First-principles data

Calculations on trigonal PdF₃ (palladium(II) hexafluoropalladate(IV)) (space group No. 150) with r2SCAN yield a vibrational entropy (50 K) of 10.4 J/(mol K), a vibrational entropy (100 K) of 32.0 J/(mol K), a vibrational entropy (200 K) of 73.6 J/(mol K), a vibrational entropy (298 K) of 106.0 J/(mol K), a vibrational entropy (600 K) of 170.0 J/(mol K) and a vibrational entropy (1000 K) of 219.6 J/(mol K).

Calculations on tetragonal AgLi₂SbS₄ (space group No. 82) with r2SCAN yield a vibrational entropy (50 K) of 37.6 J/(mol K), a vibrational entropy (100 K) of 89.6 J/(mol K), a vibrational entropy (200 K) of 180.0 J/(mol K), a vibrational entropy (298 K) of 248.0 J/(mol K), a vibrational entropy (600 K) of 378.4 J/(mol K) and a vibrational entropy (1000 K) of 478.4 J/(mol K).